[MACE-MPA-0+D3(BJ) (machine-learned potential)] ordered ZnS0.4Se0.2Te0.4 (space group R3m, No. 160), +0.5% uniaxial strain parallel to [1-100]: lowest zone-center optical phonon frequency (negative if imaginary) = 26.49 1/cm
[r²SCAN] TaSi2 (tantalum disilicide) (space group Cmcm, No. 63): lowest zone-center optical phonon frequency (negative if imaginary) = 75.22 1/cm
[GGA-PBEsol] RbTcF6 (rubidium technetium fluoride) (space group Fm-3m, No. 225), biaxially strained by +2% in the (110) plane: lowest zone-center optical phonon frequency (negative if imaginary) = 11.93 1/cm
[GGA-PBEsol] Lu4N2O3 (space group C2/m, No. 12), at the lattice parameters of La4N2O3: lowest zone-center optical phonon frequency (negative if imaginary) = -120.7 1/cm, average electronic part of the relative permittivity = 5.135, directionally averaged long-wavelength refractive index = 2.266
[GGA-PBEsol] ordered In0.5Ga0.25Al0.25Sb (space group Amm2, No. 38): lowest zone-center optical phonon frequency (negative if imaginary) = 32.54 1/cm, lattice thermal conductivity (κxx + κyy + κzz)/3 at room temperature = 11.42 W m⁻¹ K⁻¹, average κL at room temperature (isotopically pure) = 11.50 W m⁻¹ K⁻¹
[GGA-PBEsol] tetragonal yttrium disilicide, under biaxial strain of +3% in the (110) plane, other dimensions fixed: lowest zone-center optical phonon frequency (negative if imaginary) = 86.57 1/cm
[MACE-MPA-0 (machine-learned potential)] Ta-Ni-Al compound Ta4NiAl (space group I422, No. 97): lowest zone-center optical phonon frequency (negative if imaginary) = 43.40 1/cm
[GGA-PBEsol] SrIrRhSe6 (strontium iridium rhodium selenide) (space group P312, No. 149): lowest zone-center optical phonon frequency (negative if imaginary) = -49.50 1/cm